## Hf3 Mg1 Zn4 [#47]
DFT-r2SCAN results
minimum Mg–Zn interatomic distance: 2.82 Å
minimum Hf–Zn interatomic distance: 2.83 Å

## Br2 Cl2 I2 Rb2 Te1 [#12]
DFT (LDA) results
B0: 25 GPa

## Cm₂Cl₅ [#15]
DFT-r2SCAN results
me* along c: 34 m₀

## Hf1 O56 V16 Zr7 [#148]
DFT-HSE06 results
calculated band gap: 4.06 eV

## C₁₈H₁₅CrNO₃ [#2]
r2SCAN+rVV10 results
hull distance: 273 meV atom⁻¹
E_coh per atom: 5.16 eV per atom
mass density: 1.53 g/cm3

## Ba1 Ga1 Zn2 [#38]
DFT-r2SCAN results
absorption cross section per particle volume (C_abs/V) for a small sphere immersed in water, 400 to 700 nm: 14 μm²/μm³
absorption cross section per particle volume (C_abs/V) for a small sphere immersed in water, 700 to 1350 nm: 6.3 μm²/μm³

## ordered Hf₀.₅Zr₀.₅O₂ [#65], Hᵢ
DD-RSH-CAM results
remark: further charges may be stable
(+/-) thermodynamic transition level above the valence band edge: 4.96 eV
(+/-) thermodynamic transition level below the conduction band edge: 1.49 eV

## P63/mmc WS2(0001) on R-3m CaCN2(11-20)
r2SCAN+rVV10 results
separation work: 0.37 J/m²
d_min (film–substrate): 2.96 Å
interface dipole: 0.10 eV

## Ir2 La1 O6 [#162]
DFT-HSE06 results
calculated band gap: 0.74 eV

## Cl7 In1 K2 Mg2 [#139]
r2SCAN+rVV10 results
hull distance: 30 meV atom⁻¹
E_coh per atom: 3.49 eV per atom
mass density: 2.66 g/cm3

## amorphous Si53B47 oxide
r2SCAN+rVV10 results
remark: a learned potential made the glass
ρ: 2.016 g/cm3
Young's modulus of elasticity: 36.294 GPa
mean cationic coordination number ⟨CN⟩: 3.523
avg. bond length: 1.518 Å
formation energy E_f: -2.775 eV per atom

## Be1 S4 Zn3 [#215]
DFT-r2SCAN results
electron DOS mass mde: 0.26 m₀
effective DOS Nc (T = 300 K): 3.2e+18 per cm³
energy difference between the first and second conduction bands: 0.28 eV
mh: 0.88 m₀
hole density-of-states effective mass: 2.9 m₀
effective DOS Nv (T = 300 K): 1.3e+20 per cm³

## Cr1 Mo5 Ta6 [#71], +3% biaxial strain in the (010) plane
DFT-HSE06 results
calculated band gap: 0.00 eV

## Sc2NiCu6 [C2/m]
DFT-r2SCAN results
color coordinate L*: 78
a*: 2
b*: 3
CIELAB chroma C*: 3

## CsTlMnCl4 [P4/nmm], (111) surface
r2SCAN+U+rVV10 results
surface energy γ: 0.31 J/m²

## Sr2SeBr2 [R-3m]
DFT-HSE06 results
calculated minimum direct band gap: 4.71 eV
calculated energy gap including spin-orbit interaction: 4.25 eV
calculated min. direct gap (incl. SOC): 4.57 eV

## Au1 K1 Rb1 Sb1(010) slab [#59]
r2SCAN+rVV10 results
surface energy γ: 0.28 J/m²

## stannous hydroxychloride (Sn(OH)Cl) [#12]
r2SCAN+rVV10 results
electron effective mass m* along a direction tilted 13° from the reciprocal axis a*: 0.30 m₀
conduction-band effective mass along b: 0.43 m₀
me* at 13° from c: 0.67 m₀

## CH₁₀AlFN₂O₆P₂ [#63], V_F
r2SCAN+rVV10 with HSE06 band edges results
remark: further charges may be stable
zero-phonon line for hole capture in charge state 0: 5.33 eV
Franck–Condon relaxation energy on hole trapping by the 0 charge state: 1.88 eV
average vibrational quantum for hole capture by a center of charge 0: 74 meV
HR factor S, lower limit (h⁺ capture, charge state 0): 25.5
ΔEb (classical, nonradiative hole capture, q = 0): 1.58 eV
emission maximum assuming radiative hole capture by a center of charge 0: 3.44 eV

## Al1 Pd1 Pt1 [#194]
DFT-r2SCAN results
Pd 4d contribution to N(EF) in states per eV per Pd atom: 0.15
Pt 5d contribution to N(EF) in states per eV per Pt atom: 0.18
Al 3p contribution to N(EF) in states per eV per Al atom: 0.19

## Fe1 Pd5 Zn4 [#123]
DFT-r2SCAN results
logarithmic volume derivative of the magnetic moment: 0.28
bulk modulus B: 160 GPa

## Dy1 Rb1 Te3 Zn1 [#63]
r2SCAN+rVV10 and r2SCAN results
hole Fröhlich parameter αh: 1.56
binding energy E_pol of a hole polaron: 27 meV
hole-polaron mass m_pol: 0.57 m₀
mean polar LO phonon energy: 17 meV

## Ag1 Au6 Cu5 [#71]
DFT-r2SCAN results
resistivity–mean free path product along the worst axis: 9.81 ×10⁻¹⁶ Ω m²

## Al4 Ti1 V2 [#139]
DFT-r2SCAN results
volume per atom: 15.1 Å3/atom

## Ac1 Br1 Mg1 Sn1 [#166]
RS-DDH results
calculated direct gap Eg,dir: 1.496 eV

## Sc5BSe4 [I4/m]
DFT-r2SCAN results
B0: 84 GPa

## Cu1 O8 S2 Tl1 [#147]
DFT-r2SCAN results
electron DOS mass mde: 13 m₀
effective DOS Nc (T = 300 K): 1.2e+21 per cm³
energy separation to the next conduction band of the same spin: 0.00 eV
separation between the spin-up and spin-down conduction band minima: 4.64 eV
mh: 2.4 m₀
hole density-of-states effective mass: 2.7 m₀

## ordered Hg₀.₅Cd₀.₅Te [#8]
HSE06 with spin–orbit coupling results
intrinsic conductivity per unit relaxation time (σ/τ) at T = 300 K: 0.00014 ×10¹⁸ per Ω m s
intrinsic conductivity per unit relaxation time (σ/τ) at T = 600 K: 0.033 ×10¹⁸ per Ω m s
intrinsic conductivity per unit relaxation time (σ/τ) at T = 900 K: 0.25 ×10¹⁸ per Ω m s

## amorphous In79Zn21 oxide
r2SCAN+rVV10 results
remark: a learned potential made the glass; this method failed its lab check; its conductivities tend to be low
thermal conductivity (Allen-Feldman, 300 K): 0.829 W/m·K
thermal diffusivity D at T = 300 K: 0.324 mm²/s

## Ta4VPd [Amm2], +1% uniaxial strain along [100]
DFT-r2SCAN results
volume per atom: 16.8 Å3/atom

## Ni1 Pt1 [#166], on the lattice of CuNi
DFT-r2SCAN results
magnetic moment: 0.49 Bohr magnetons per atom
expt.: unstrained Ni1 Pt1 (disordered, Fm-3m): saturation moment per atom = 0.25 μB (disordered, vibrating sample magnetometer)

## Al12 Cu1 Mg16 [#8]
DFT-r2SCAN results
average QTAIM charge of Mg: 1.40 e
average QTAIM charge of Cu: -1.98 e
average QTAIM charge of Al: -1.70 e